Simulation summary

crystal	space group	system	functional	remark	result
CuSnO3	R-3, No. 148	-	DFT-r2SCAN	doubtful	unit-cell parameter c 13.95 Å
CaTc2O8	P-3m1, No. 164	-	r2SCAN+D3(BJ)	doubtful	unit-cell parameter c 4.993 Å
Al3BN4	P-6m2	-	DFT-r2SCAN	doubtful	unit-cell parameter c 8.275 Å
α-MoB2	P6/mmm, No. 191	N_B, 12.5% N-doped	DFT-r2SCAN	-	unit-cell parameter c 3.147 Å; doped-site bond distance d_avg, averaged over the 3 nearest neighbours 1.680 Å; lattice volume change on a per-atom basis 6.579 %
Ca5PdAg4	P4/mmm, No. 123	uniaxial [100] strain of -0.5%	DFT-r2SCAN	-	unit-cell parameter c 18.36 Å; ρ 5.053 g/cm^3; avg. NN distance rNN 3.146 Å; smallest first-neighbour distance of palladium 3.073 Å; distance from Pd to its farthest first-shell neighbor 3.073 Å; mean transverse normal strain 0.160 %
Hf2OSe	R3m, No. 160	-	DFT-PBEsol	doubtful	unit-cell parameter c 19.56 Å; average nearest-neighbor distance at the 6-coordinate O site 2.323 Å